Ir4Cu3O12 [Im-3], manganese substituting for iridium (Mn_Ir), 1 in 8
functional: HSE12s
remark: doubtful: the cell isn't fully relaxed
density of states N(E) averaged over approximately EF ± 0.4 eV: 0.108 states/eV per atom
electron spin polarization in an energy window around EF: -96.25 %
total spin magnetic moment of the cell: 14 Bohr magnetons
largest atomic spin magnetic moment: 2.964 Bohr magnetons